La4RhAu3 (space group Pmm2) / r²SCAN / La–Rh nearest-neighbor distance: 2.64 Å / closest Au–Au contact distance: 3.06 Å / La–Au nearest-neighbor distance: 3.06 Å / Rh–Au nearest-neighbor distance: 3.13 Å
NaLiY2Cl8 (space group Cmmm) / r2SCAN + SOC / VB spin splitting: 0.00 meV / spin-splitting coefficient αVB: 0.00 eV Å / conduction-band spin splitting Δc: 0.00 meV / k-linear conduction-band spin-splitting coefficient: 0.00 eV Å